1. Ag2Rh2Pt5 [Imm2, No. 44]: r²SCAN unit cell volume 275.7 Å³, number of atoms in the cell 18
2. zincblende gallium(III) arsenide: PBEsol volume of the unit cell 185.9 Å³, number of formula units Z 4, volume per atom 23.24 Å³
3. ordered Si0.5Ge0.5 [P3m1, No. 156]: PBE cell volume (6 atoms) 132.5 Å³
4. Rb2VBr4I2 [C2/m]: PBEsol volume of the conventional unit cell 596.2 Å³, number of atoms in the cell 18
5. IrSbP [P2_1/c, No. 14]: PBEsol unit cell volume 220.8 Å³, number of atoms in the cell 12, volume per atom 18.40 Å³
6. MgMnO3 [R-3]: SevenNet-l3i5 (machine-learned potential) (remark: not the ground state) cell volume (hexagonal axes, Z = 6) 303.4 Å³
7. Rb4SbAsSn2H2 [Pm, No. 6]: HSE06 conventional cell volume (10 atoms) 338.4 Å³
8. In2PAs [P3m1]: GFN1-xTB (tight binding) conventional cell volume 109.0 Å³, number of atoms in the cell 4
9. SrCu6F8 [R-3, No. 148]: PBEsol volume of the conventional unit cell (hexagonal axes, 45 atoms) 551.3 Å³
10. Sc2Zr3N4 [P-3m1, No. 164]: BEEF-vdW volume of the unit cell 119.4 Å³, number of formula units Z 1
11. Ag2Nb(S2)(P2S6) [Pnma, No. 62]: r2SCANh unit cell volume 2244 Å³, number of atoms in the cell 104
12. α-Mg3Bi2 [P-3m1]: revPBE unit cell volume 146.6 Å³, number of formula units Z 1
13. cubic boron monoarsenide [F-43m, No. 216]: GFN1-xTB (tight binding) unit cell volume (8 atoms) 104.5 Å³, volume per atom 13.06 Å³
14. In3Ga2PAs4 [R3m, No. 160]: GFN1-xTB (tight binding) volume of the unit cell (hexagonal axes) 760.6 Å³, number of atoms in the cell 30
15. Li3SbO4 [I4/mmm]: PBEsol conventional cell volume 146.8 Å³, number of atoms in the cell 16
16. schreibersite (triiron phosphide): PBE volume of the unit cell 357.7 Å³, number of atoms in the cell 32
17. K3Ni2PaO6 [C2/m, No. 12]: r2SCAN+U cell volume V 331.4 Å³, number of formula units Z 2
18. FeNi2 [I4_1/amd, No. 141]: PBEsol volume of the unit cell 256.0 Å³, number of formula units Z 8
19. La2MgPtSe5 [P2_1, No. 4]: r2SCAN+rVV10 cell volume V (72 atoms) 1749 Å³
20. MoRh2Cu [I-4m2]: r²SCAN unit cell volume (8 atoms) 108.8 Å³
21. Cs2ZnRu(CN)6 [Fm-3m, No. 225]: r2SCAN+rVV10 volume of the unit cell 1178 Å³, number of atoms in the cell 64, volume per atom 18.40 Å³
22. CdPb3S2Se2 [I4/mmm]: PBEsol unit-cell volume (16 atoms) 410.1 Å³, volume per atom 25.63 Å³
23. Cs3LiGe4 [Cmcm]: r²SCAN cell volume V 1213 Å³, number of atoms in the cell 32
24. Sc3Tl2InS6 [C2/m, No. 12]: PBEsol conventional cell volume (24 atoms) 529.0 Å³